crystal  space group  functional  result
Sr3Mg2Bi4  C2/m  r2SCAN+rVV10  closest Mg–Bi contact distance 2.91 Å; closest Sr–Bi contact distance 3.41 Å
cesium copper indium chloride (CsCuInCl$_{6}$)  C2  r2SCAN+rVV10  closest Cu–Cl contact distance 2.29 Å; closest In–Cl contact distance 2.45 Å; closest Cs–Cl contact distance 3.39 Å
cesium neodymium dysprosium telluride (Cs$_{3}$NdDy$_{2}$Te$_{6}$)  C2/m  r2SCAN+rVV10  closest Dy–Te contact distance 3.10 Å; closest Nd–Te contact distance 3.18 Å; closest Cs–Te contact distance 3.74 Å
potassium promethium yttrium selenide (K$_{3}$PmY$_{2}$Se$_{6}$)  C2/m  r2SCAN+rVV10  closest Y–Se contact distance 2.88 Å; closest Pm–Se contact distance 2.94 Å; closest K–Se contact distance 3.25 Å
intermetallic SrCa$_{5}$  Cm  r2SCAN  shortest Ca–Ca bond length 3.89 Å
La2Pd6Ga  P-3m1  r2SCAN  closest Pd–Ga contact distance 2.51 Å; closest La–Pd contact distance 2.96 Å
intermetallic Y$_{4}$Mg$_{3}$Ru  P4/mmm  r2SCAN  closest Y–Ru contact distance 2.97 Å; closest Y–Mg contact distance 3.30 Å
Hg$_{2}$AsCl$_{2}$  C2/m  r2SCAN+rVV10  shortest As–As bond length 2.40 Å; closest Hg–Cl contact distance 2.42 Å; closest Hg–As contact distance 2.49 Å
Os$_{2}$OCl$_{8}$  C2/m  r2SCAN+rVV10  closest Os–O contact distance 1.82 Å; closest Os–Cl contact distance 2.24 Å
cubic SnSrO$_{3}$  -  r2SCAN  closest Sn–O contact distance 2.03 Å; closest Sr–O contact distance 2.87 Å
scandium nickel silicide (ScNiSi$_{3}$)  Cmmm  r2SCAN  closest Ni–Si contact distance 2.18 Å; closest Sc–Si contact distance 2.89 Å
lanthanum rhodium arsenide (LaRhAs)  I4$_{1}$md  r2SCAN  closest Rh–As contact distance 2.46 Å; closest La–As contact distance 3.21 Å
intermetallic Ba$_{3}$PtGa$_{2}$  C2/c  r2SCAN  shortest Ga–Ga bond length 2.50 Å; closest Pt–Ga contact distance 2.53 Å; closest Ba–Pt contact distance 3.18 Å
SrCo2Si  P63/mmc  r2SCAN  closest Co–Si contact distance 2.36 Å; closest Sr–Co contact distance 2.90 Å
Y4RuCu  C2/c  r2SCAN  closest Y–Ru contact distance 2.73 Å; closest Y–Cu contact distance 2.92 Å
BaCuFeCmO5  P4mm  r2SCAN+U  closest Fe–O contact distance 1.85 Å; closest Cu–O contact distance 1.96 Å; minimum Cm–O interatomic distance 2.45 Å; closest Ba–O contact distance 2.78 Å
intermetallic Mg$_{7}$Al$_{13}$  P$\bar{3}$m1  r2SCAN  shortest Al–Al bond length 2.63 Å; closest Mg–Al contact distance 2.73 Å; shortest Mg–Mg bond length 3.10 Å
intermetallic BaCa$_{2}$  Fd$\bar{3}$m  r2SCAN  shortest Ca–Ca bond length 3.84 Å; closest Ba–Ca contact distance 4.50 Å
cesium sodium zinc fluoride (Cs$_{3}$NaZn$_{2}$F$_{9}$)  P$\bar{3}$m1  r2SCAN  closest Zn–F contact distance 1.96 Å; closest Na–F contact distance 2.38 Å; closest Cs–F contact distance 2.97 Å
silver copper chloride (Ag$_{6}$CuCl$_{8}$)  P$\bar{1}$  r2SCAN+U+rVV10  closest Cu–Cl contact distance 2.28 Å; closest Ag–Cl contact distance 2.56 Å
Cs2NpCl4F2  C2/m  r2SCAN+rVV10  closest Np–F contact distance 2.09 Å; closest Np–Cl contact distance 2.64 Å; closest Cs–F contact distance 3.07 Å
strontium ruthenium oxide (SrRuO$_{3}$)  C222$_{1}$  r2SCAN  closest Ru–O contact distance 1.96 Å; closest Sr–O contact distance 2.48 Å
Nd7MnBr12  R-3  r2SCAN+rVV10  closest Nd–Mn contact distance 2.77 Å; closest Nd–Br contact distance 2.92 Å
intermetallic Ca$_{3}$YIn$_{12}$  P4/mmm  r2SCAN  closest Ca–In contact distance 3.28 Å; shortest In–In bond length 3.28 Å; closest Y–In contact distance 3.28 Å
bismuth manganese telluride (Bi$_{2}$MnTe$_{4}$)  C2/m  r2SCAN+rVV10  closest Mn–Te contact distance 2.79 Å; closest Bi–Te contact distance 2.95 Å
cadmium manganese sulfide (CdMnS$_{2}$)  P3m1  r2SCAN  closest Mn–S contact distance 2.41 Å; closest Cd–S contact distance 2.52 Å
SrOHCl  P6$_{3}$mc  r2SCAN  closest O–H contact distance 0.97 Å; closest Sr–O contact distance 2.49 Å; closest H–Cl contact distance 2.82 Å
intermetallic Ca$_{4}$RhGa$_{3}$  Pmm2  r2SCAN  closest Rh–Ga contact distance 2.47 Å; shortest Ga–Ga bond length 2.59 Å; closest Ca–Rh contact distance 2.98 Å; closest Ca–Ga contact distance 3.06 Å
TiTa2Sb  Ama2  r2SCAN  closest Ti–Ta contact distance 2.61 Å; shortest Ta–Ta bond length 2.64 Å; closest Ti–Sb contact distance 2.89 Å
Cs$_{3}$HF$_{2}$  I4/mmm  r2SCAN+rVV10  closest Cs–F contact distance 2.96 Å; closest Cs–H contact distance 3.01 Å
zinc nickel fluoride (ZnNiF$_{6}$)  R$\bar{3}$  r2SCAN+U  closest Ni–F contact distance 1.78 Å; closest Zn–F contact distance 2.00 Å
silver nickel bromide (Ag$_{6}$NiBr$_{12}$)  R$\bar{3}$  r2SCAN+U+rVV10  closest Ni–Br contact distance 2.55 Å; closest Ag–Br contact distance 2.59 Å